Computed values

K-phase YSiO2N (C2/c, no. 15), S_N center, 8f lattice site located at 0.1, 0.34, 0.12
functional: HSE
remark: By its imaginary polar vibration the perfect crystal would distort at 0 K, and these numbers are for the undistorted form
transition level above valence band (+1/-1): 4.23 eV
transition level below conduction band (+1/-1): 1.54 eV
transition level above valence band (-1/-3): 4.94 eV
transition level below conduction band (-1/-3): 0.82 eV

ordered inverse spinel dimagnesium titanate, Li_Mg center, crystallographic site 4c, frac. coords. [0.25, 0.25, 0.38]
functional: r2SCAN with HSE06 band edges
transition level above valence band (0/-1): 1.07 eV
transition level below conduction band (0/-1): 4.16 eV

CdAlSbTe (R3m, no. 160), F_Te center
functional: r2SCAN+rVV10 with HSE06 band edges
transition level above valence band (+1/-1): 0.74 eV
transition level below conduction band (+1/-1): 1.03 eV

PtSi3P2 (P1, no. 1), O_P center, at (0.94, 0.56, 0.6), Wyckoff 1a
functional: r2SCAN with HSE06 band edges
transition level above valence band (+1/0): 0.58 eV
transition level below conduction band (+1/0): 0.44 eV
transition level above valence band (0/-1): 0.93 eV
transition level below conduction band (0/-1): 0.09 eV

monoclinic zirconium(IV) oxide (P21/c, no. 14), Cl_O–Ca_Zr
functional: HSE
remark: the host may rearrange around Ca_Zr–Cl_O(+2); a lower state of Ca_Zr–Cl_O(+2) may be missing; the host may rearrange around Ca_Zr–Cl_O(+1)
transition level above valence band (+2/+1): 0.59 eV
transition level below conduction band (+2/+1): 4.62 eV

bodieite (Bi2(SO4)(TeO3)2), N_O center, 8f lattice site located at 0.2, 0.39, 0.01
functional: r2SCAN with HSE06 band edges
remark: further charges may be stable
transition level above valence band (+3/-1): 1.72 eV
transition level below conduction band (+3/-1): 3.23 eV

CaY2S4 (Pnma), interstitial Y
functional: DD-RSH-CAM
remark: further charges may be stable
transition level above valence band (+2/+1): 2.54 eV
transition level below conduction band (+2/+1): 0.43 eV

TeSe (P1, no. 1), V_Se center, at (0.5, 0.23, 0.68), Wyckoff 1a
functional: r2SCAN+rVV10 with HSE06 band edges
remark: further charges may be stable
transition level above valence band (+2/0): 0.31 eV
transition level below conduction band (+2/0): 0.70 eV
transition level above valence band (0/-1): 0.39 eV
transition level below conduction band (0/-1): 0.62 eV
transition level above valence band (-1/-2): 0.59 eV
transition level below conduction band (-1/-2): 0.42 eV

θ-aluminum(III) oxide, V_Al center
functional: PBE0
transition level above valence band (0/-1): 1.55 eV
transition level above valence band (-1/-2): 2.29 eV

LuGG garnet, Mg_Lu center
functional: HSE
remark: further charges may be stable
transition level above valence band (0/-1): 0.86 eV
transition level below conduction band (0/-1): 4.34 eV

Ru2Si3 (diruthenium trisilicide) (Pbcn, no. 60), Ga_Si center, 8d: 0.13, 0.4, 0.4
functional: DD-RSH-CAM
transition level above valence band (0/-1): 0.00 eV
transition level below conduction band (0/-1): 0.87 eV

KBOF2 (P21/c), Pr on K's site, site 4e at 0.35 0.72 0.85
functional: DD-RSH-CAM
remark: further charges may be stable; 4f levels left out
transition level above valence band (+2/+1): 7.71 eV
transition level below conduction band (+2/+1): 4.33 eV
transition level above valence band (+1/0): 9.64 eV
transition level below conduction band (+1/0): 2.41 eV